Computed values

With r2SCAN+rVV10, we obtain for tetragonal RhRb4SbCl12 (P4/mmm) a density-of-states mass of conduction electrons of 1.0 m₀, an effective density of states at the conduction band edge at 300 K of 2.5e+19 cm⁻³, an energy separation to the next conduction band of 2.02 eV, a hole effective mass m_h* of 3.2 m₀, an effective hole mass for density of states calculations of 4.3 m₀ and an effective DOS N_v (T = 300 K) of 2.2e+20 cm⁻³.
With DFT (r2SCAN), we obtain for MgHgS2 (R3m) a density-of-states mass of conduction electrons of 0.15 m₀, an effective density of states at the conduction band edge at 300 K of 1.5e+18 cm⁻³, an energy separation to the next conduction band of 2.71 eV, a hole effective mass m_h* of 0.83 m₀, an effective hole mass for density of states calculations of 2.0 m₀ and an effective DOS N_v (T = 300 K) of 7.2e+19 cm⁻³.
With DFT (r2SCAN), we obtain for CaEuP2O7 (P-1) a density-of-states mass of conduction electrons of 0.34 m₀, an effective density of states at the conduction band edge at 300 K of 4.9e+18 cm⁻³, an energy of the next same-spin conduction band above the lowest conduction band of 0.58 eV, an E_CBM(opposite spin) − E_CBM of 0.18 eV and an energy separation to the next valence band of the same spin of 0.00 eV.
With DFT (r2SCAN), we obtain for Na2LiAs (P63/mmc) a density-of-states mass of conduction electrons of 0.15 m₀, an effective density of states at the conduction band edge at 300 K of 1.5e+18 cm⁻³, an energy separation to the next conduction band of 2.48 eV, a hole effective mass m_h* of 1.1 m₀, an effective hole mass for density of states calculations of 3.7 m₀ and an effective DOS N_v (T = 300 K) of 1.8e+20 cm⁻³.
Calculations on YCuOSe (P4/nmm) with DFT (r2SCAN) yield a density-of-states mass of conduction electrons of 0.29 m₀, an effective density of states at the conduction band edge at 300 K of 4e+18 cm⁻³, an energy separation to the next conduction band of 0.54 eV, a hole effective mass m_h* of 0.88 m₀, an effective hole mass for density of states calculations of 2.6 m₀ and an effective DOS N_v (T = 300 K) of 1.1e+20 cm⁻³.
Calculations on monoclinic NpSc2Rb2Se6 (C2/m) with r2SCAN+rVV10 yield a density-of-states mass of conduction electrons of 5.9 m₀, an effective density of states at the conduction band edge at 300 K of 3.6e+20 cm⁻³, an energy of the next same-spin conduction band above the lowest conduction band of 0.00 eV, a hole effective mass m_h* of 5.7 m₀, an effective hole mass for density of states calculations of 7.0 m₀ and an effective DOS N_v (T = 300 K) of 4.6e+20 cm⁻³.
With DFT (r2SCAN), we obtain for rhombohedral Cu3LaS3 (R-3) a density-of-states mass of conduction electrons of 2.1 m₀, an effective density of states at the conduction band edge at 300 K of 7.7e+19 cm⁻³, an energy separation to the next conduction band of 0.24 eV, a hole effective mass m_h* of 0.90 m₀, an effective hole mass for density of states calculations of 1.7 m₀ and an effective DOS N_v (T = 300 K) of 5.4e+19 cm⁻³.
With DFT (r2SCAN), we obtain for tetragonal AgBS2 (I-42d) a density-of-states mass of conduction electrons of 0.38 m₀, an effective density of states at the conduction band edge at 300 K of 5.9e+18 cm⁻³, an energy separation to the next conduction band of 0.79 eV, a hole effective mass m_h* of 1.0 m₀, an effective hole mass for density of states calculations of 3.2 m₀ and an effective DOS N_v (T = 300 K) of 1.5e+20 cm⁻³.
Calculations on CsKV2Cl8 (R-3) with r2SCAN+U+rVV10 yield a density-of-states mass of conduction electrons of 15 m₀, an effective density of states at the conduction band edge at 300 K of 1.4e+21 cm⁻³, an energy of the next same-spin conduction band above the lowest conduction band of 0.00 eV, an E_CBM(opposite spin) − E_CBM of 0.87 eV, a hole effective mass m_h* of 14 m₀ and an effective hole mass for density of states calculations of 9.8 m₀.
Calculations on trigonal PuCaKBr6 (P-31c) with r2SCAN+rVV10 yield a density-of-states mass of conduction electrons of 21 m₀, an effective density of states at the conduction band edge at 300 K of 2.4e+21 cm⁻³, an energy of the next same-spin conduction band above the lowest conduction band of 0.00 eV, an effective hole mass for density of states calculations of 24 m₀, an effective DOS N_v (T = 300 K) of 3e+21 cm⁻³ and an energy separation to the next valence band of the same spin of 0.00 eV.
Calculations on monoclinic RbClF4 (C2/c) with DFT (r2SCAN) yield a density-of-states mass of conduction electrons of 17 m₀, an effective density of states at the conduction band edge at 300 K of 1.8e+21 cm⁻³, an energy separation to the next conduction band of 0.00 eV, a hole effective mass m_h* of 10 m₀, an effective hole mass for density of states calculations of 20 m₀ and an effective DOS N_v (T = 300 K) of 2.3e+21 cm⁻³.
Calculations on hexagonal NaRbTeO4 (P63) with DFT (r2SCAN) yield a density-of-states mass of conduction electrons of 0.62 m₀, an effective density of states at the conduction band edge at 300 K of 1.2e+19 cm⁻³, an energy separation to the next conduction band of 0.76 eV, a hole effective mass m_h* of 11 m₀, an effective hole mass for density of states calculations of 18 m₀ and an effective DOS N_v (T = 300 K) of 1.9e+21 cm⁻³.
Calculations on orthorhombic Na2C2 (sodium carbide) (Immm) with DFT (r2SCAN) yield a density-of-states mass of conduction electrons of 1.4 m₀, an effective density of states at the conduction band edge at 300 K of 3.9e+19 cm⁻³, an energy separation to the next conduction band of 1.49 eV, a hole effective mass m_h* of 2.8 m₀, an effective hole mass for density of states calculations of 8.7 m₀ and an effective DOS N_v (T = 300 K) of 6.4e+20 cm⁻³.
Calculations on rhombohedral Al2RbCsBr8 (R-3) with r2SCAN+rVV10 yield a density-of-states mass of conduction electrons of 0.38 m₀, an effective density of states at the conduction band edge at 300 K of 5.9e+18 cm⁻³, an energy separation to the next conduction band of 1.02 eV, a hole effective mass m_h* of 7.9 m₀, an effective hole mass for density of states calculations of 12 m₀ and an effective DOS N_v (T = 300 K) of 1e+21 cm⁻³.
Calculations on CuTiO3 (P-1) with DFT (r2SCAN) yield a density-of-states mass of conduction electrons of 4.6 m₀, an effective density of states at the conduction band edge at 300 K of 2.5e+20 cm⁻³, an energy of the next same-spin conduction band above the lowest conduction band of 0.11 eV, a hole effective mass m_h* of 2.5 m₀, an effective hole mass for density of states calculations of 4.0 m₀ and an effective DOS N_v (T = 300 K) of 2e+20 cm⁻³.
With DFT (r2SCAN), we obtain for rhombohedral Li8PbO6 (octalithium plumbate) (R-3) a density-of-states mass of conduction electrons of 0.75 m₀, an effective density of states at the conduction band edge at 300 K of 1.6e+19 cm⁻³, an energy separation to the next conduction band of 4.60 eV, a hole effective mass m_h* of 2.5 m₀, an effective hole mass for density of states calculations of 10 m₀ and an effective DOS N_v (T = 300 K) of 8e+20 cm⁻³.
With r2SCAN+U, we obtain for monoclinic Co3P4O14 (P21/c) a density-of-states mass of conduction electrons of 10 m₀, an effective density of states at the conduction band edge at 300 K of 8.4e+20 cm⁻³, an energy of the next same-spin conduction band above the lowest conduction band of 0.46 eV, a hole effective mass m_h* of 3.3 m₀, an effective hole mass for density of states calculations of 6.6 m₀ and an effective DOS N_v (T = 300 K) of 4.2e+20 cm⁻³.
With r2SCAN+U+rVV10, we obtain for orthorhombic NiRb2Br2Cl2 (Cmmm) a density-of-states mass of conduction electrons of 27 m₀, an effective density of states at the conduction band edge at 300 K of 3.5e+21 cm⁻³, an energy of the next same-spin conduction band above the lowest conduction band of 0.53 eV, a hole effective mass m_h* of 3.4 m₀, an effective hole mass for density of states calculations of 7.0 m₀ and an effective DOS N_v (T = 300 K) of 4.6e+20 cm⁻³.
Calculations on triclinic C6H4F8N2P4 (P-1) with r2SCAN+rVV10 yield a density-of-states mass of conduction electrons of 3.1 m₀, an effective density of states at the conduction band edge at 300 K of 1.4e+20 cm⁻³, an energy separation to the next conduction band of 0.13 eV, a hole effective mass m_h* of 6.5 m₀, an effective hole mass for density of states calculations of 8.0 m₀ and an effective DOS N_v (T = 300 K) of 5.7e+20 cm⁻³.
Calculations on orthorhombic Zn3O2H2F4 (Pnnm) with DFT (r2SCAN) yield a density-of-states mass of conduction electrons of 0.43 m₀, an effective density of states at the conduction band edge at 300 K of 7e+18 cm⁻³, an energy separation to the next conduction band of 2.34 eV, a hole effective mass m_h* of 5.1 m₀, an effective hole mass for density of states calculations of 12 m₀ and an effective DOS N_v (T = 300 K) of 1.1e+21 cm⁻³.
With r2SCAN+rVV10, we obtain for rhombohedral NdCsS2 (R-3m) a density-of-states mass of conduction electrons of 1.2 m₀, an effective density of states at the conduction band edge at 300 K of 3.4e+19 cm⁻³, an energy separation to the next conduction band of 2.29 eV, a hole effective mass m_h* of 1.0 m₀, an effective hole mass for density of states calculations of 2.0 m₀ and an effective DOS N_v (T = 300 K) of 7.1e+19 cm⁻³.
With r2SCAN+rVV10, we obtain for CsTl2InCl4 (P2/m) a density-of-states mass of conduction electrons of 0.85 m₀, an effective density of states at the conduction band edge at 300 K of 2e+19 cm⁻³, an energy separation to the next conduction band of 0.40 eV, a hole effective mass m_h* of 0.51 m₀, an effective hole mass for density of states calculations of 0.62 m₀ and an effective DOS N_v (T = 300 K) of 1.2e+19 cm⁻³.
Calculations on orthorhombic Zr2CuLaN4 (Cmcm) with DFT (r2SCAN) yield a density-of-states mass of conduction electrons of 2.5 m₀, an effective density of states at the conduction band edge at 300 K of 9.7e+19 cm⁻³, an energy separation to the next conduction band of 0.00 eV, a hole effective mass m_h* of 0.84 m₀, an effective hole mass for density of states calculations of 1.1 m₀ and an effective DOS N_v (T = 300 K) of 3e+19 cm⁻³.
Calculations on trigonal La2H2TeS (P-3m1) with DFT (r2SCAN) yield a density-of-states mass of conduction electrons of 0.43 m₀, an effective density of states at the conduction band edge at 300 K of 7e+18 cm⁻³, an energy separation to the next conduction band of 0.41 eV, a hole effective mass m_h* of 1.7 m₀, an effective hole mass for density of states calculations of 2.9 m₀ and an effective DOS N_v (T = 300 K) of 1.3e+20 cm⁻³.